Computed values

Within r2SCAN+rVV10, Y<sub>6</sub>GeTe<sub>2</sub>Se<sub>3</sub> [C2/m] is found to have an avg. Bader charge (Y) of 1.68 e, an avg. Bader charge (Ge) of -2.26 e, an avg. Bader charge (Te) of -1.48 e and an avg. Bader charge (Se) of -1.63 e.
Within r2SCAN, Sc<sub>6</sub>RuPd [I4/mmm] is found to have an avg. Bader charge (Sc) of 0.75 e, an avg. Bader charge (Ru) of -2.50 e and an avg. Bader charge (Pd) of -2.03 e.
Within r2SCAN+rVV10, KLiNbBr<sub>6</sub> [C2/c] is found to have an avg. Bader charge (K) of 0.86 e, an avg. Bader charge (Li) of 0.91 e, an avg. Bader charge (Nb) of 1.99 e and an avg. Bader charge (Br) of -0.63 e.
VNi<sub>12</sub>Zn<sub>3</sub> [P4/mmm] was studied in r2SCAN, where its avg. Bader charge (V) equals 1.17 e, its avg. Bader charge (Ni) equals -0.18 e and its avg. Bader charge (Zn) equals 0.31 e.
BaNdSn2S6 [Pmc21] was studied in r2SCAN, where its avg. Bader charge (Ba) equals 1.50 e, its avg. Bader charge (Nd) equals 1.97 e, its avg. Bader charge (Sn) equals 1.51 e and its avg. Bader charge (S) equals -1.08 e.
Cu3ZrSe4 [P-43m] was studied in r2SCAN, where its avg. Bader charge (Cu) equals 0.34 e, its avg. Bader charge (Zr) equals 1.79 e and its avg. Bader charge (Se) equals -0.71 e.
Within r2SCAN, Zr<sub>6</sub>InSb<sub>2</sub> [P-62m] is found to have an avg. Bader charge (Zr) of 0.94 e, an avg. Bader charge (In) of -1.89 e and an avg. Bader charge (Sb) of -1.89 e.
Within r2SCAN, MgIn<sub>4</sub>Bi [Cmcm] is found to have an avg. Bader charge (Mg) of 1.38 e, an avg. Bader charge (In) of -0.21 e and an avg. Bader charge (Bi) of -0.54 e.
Ti<sub>2</sub>Ni<sub>2</sub>Rh [P4/mbm] was studied in r2SCAN, where its avg. Bader charge (Ti) equals 1.45 e, its avg. Bader charge (Ni) equals -0.98 e and its avg. Bader charge (Rh) equals -0.93 e.
Within r2SCAN, PdAuSe<sub>4</sub> [C2/m] is found to have an avg. Bader charge (Pd) of 0.29 e, an avg. Bader charge (Au) of 0.11 e and an avg. Bader charge (Se) of -0.10 e.
Within r2SCAN, CrFe<sub>2</sub>SnC [C2/m] is found to have an avg. Bader charge (Cr) of 0.84 e, an avg. Bader charge (Fe) of 0.49 e, an avg. Bader charge (Sn) of -0.26 e and an avg. Bader charge (C) of -1.56 e.
AgInSe<sub>2</sub> [R3m] was studied in r2SCAN+rVV10, where its avg. Bader charge (Ag) equals 0.29 e, its avg. Bader charge (In) equals 1.09 e and its avg. Bader charge (Se) equals -0.69 e.
La10S19 [P42/n] was studied in r2SCAN, where its avg. Bader charge (La) equals 1.92 e and its avg. Bader charge (S) equals -1.01 e.
AgZn3 [Pmmn] was studied in r2SCAN, where its avg. Bader charge (Ag) equals -0.37 e and its avg. Bader charge (Zn) equals 0.12 e.
Sc<sub>2</sub>PdCuGa<sub>4</sub> [Amm2] was studied in r2SCAN, where its avg. Bader charge (Sc) equals 1.55 e, its avg. Bader charge (Pd) equals -1.25 e, its avg. Bader charge (Cu) equals -0.71 e and its avg. Bader charge (Ga) equals -0.29 e.
PrSbO<sub>4</sub> [P2<sub>1</sub>/c] was studied in r2SCAN, where its avg. Bader charge (Pr) equals 2.28 e, its avg. Bader charge (Sb) equals 3.08 e and its avg. Bader charge (O) equals -1.34 e.
Within r2SCAN, Sr<sub>2</sub>Zn<sub>5</sub>In [Cmcm] is found to have an avg. Bader charge (Sr) of 1.34 e, an avg. Bader charge (Zn) of -0.37 e and an avg. Bader charge (In) of -0.84 e.
Na<sub>4</sub>LaY<sub>3</sub>Te<sub>8</sub> [R-3m] was studied in r2SCAN+rVV10, where its avg. Bader charge (Na) equals 0.86 e, its avg. Bader charge (La) equals 1.74 e, its avg. Bader charge (Y) equals 1.88 e and its avg. Bader charge (Te) equals -1.35 e.
Within r2SCAN, MoRhIr<sub>6</sub> [P-6m2] is found to have an avg. Bader charge (Mo) of 1.19 e, an avg. Bader charge (Rh) of 0.16 e and an avg. Bader charge (Ir) of -0.23 e.
Within r2SCAN, Ti<sub>3</sub>Co<sub>5</sub>B<sub>2</sub> [P4/mbm] is found to have an avg. Bader charge (Ti) of 1.45 e, an avg. Bader charge (Co) of -0.63 e and an avg. Bader charge (B) of -0.60 e.
Mg<sub>3</sub>MnO<sub>4</sub> [Cmmm] was studied in r2SCAN+U, where its avg. Bader charge (Mg) equals 1.75 e, its avg. Bader charge (Mn) equals 1.46 e and its avg. Bader charge (O) equals -1.68 e.
Sr<sub>2</sub>YPd<sub>9</sub> [R-3m] was studied in r2SCAN, where its avg. Bader charge (Sr) equals 1.33 e, its avg. Bader charge (Y) equals 1.89 e and its avg. Bader charge (Pd) equals -0.50 e.
Ba<sub>2</sub>TeF<sub>2</sub> [I4/mmm] was studied in r2SCAN+rVV10, where its avg. Bader charge (Ba) equals 1.56 e, its avg. Bader charge (Te) equals -1.40 e and its avg. Bader charge (F) equals -0.86 e.
MnAu<sub>14</sub>Zn [Amm2] was studied in r2SCAN, where its avg. Bader charge (Mn) equals 1.04 e, its avg. Bader charge (Au) equals -0.12 e and its avg. Bader charge (Zn) equals 0.60 e.
LiSrCuF<sub>6</sub> [P312] was studied in r2SCAN, where its avg. Bader charge (Li) equals 0.92 e, its avg. Bader charge (Sr) equals 1.76 e, its avg. Bader charge (Cu) equals 1.76 e and its avg. Bader charge (F) equals -0.74 e.
Within r2SCAN, Ba<sub>3</sub>Ag<sub>3</sub>Au [C2/m] is found to have an avg. Bader charge (Ba) of 1.19 e, an avg. Bader charge (Ag) of -0.86 e and an avg. Bader charge (Au) of -1.01 e.
Within r2SCAN, TaP<sub>3</sub> [Imm2] is found to have an avg. Bader charge (Ta) of 1.57 e and an avg. Bader charge (P) of -0.52 e.
BaNp(PO4)2 [C2/c] was studied in r2SCAN+U, where its avg. Bader charge (Ba) equals 1.73 e, its avg. Bader charge (Np) equals 2.71 e, its avg. Bader charge (P) equals 3.87 e and its avg. Bader charge (O) equals -1.52 e.
Ca4RhAu [C2/c] was studied in r2SCAN, where its avg. Bader charge (Ca) equals 1.20 e, its avg. Bader charge (Rh) equals -2.31 e and its avg. Bader charge (Au) equals -2.47 e.
Within r2SCAN, CaAu<sub>11</sub>In [C2/m] is found to have an avg. Bader charge (Ca) of 1.54 e, an avg. Bader charge (Au) of -0.22 e and an avg. Bader charge (In) of 0.92 e.
Within r2SCAN, MgTi<sub>2</sub>Fe<sub>8</sub>Ga [R3m] is found to have an avg. Bader charge (Mg) of 1.57 e, an avg. Bader charge (Ti) of 1.27 e, an avg. Bader charge (Fe) of -0.51 e and an avg. Bader charge (Ga) of -0.03 e.
Ta<sub>4</sub>Nb<sub>3</sub>Mo<sub>2</sub> [P-1] was studied in r2SCAN, where its avg. Bader charge (Ta) equals 0.11 e, its avg. Bader charge (Nb) equals 0.24 e and its avg. Bader charge (Mo) equals -0.58 e.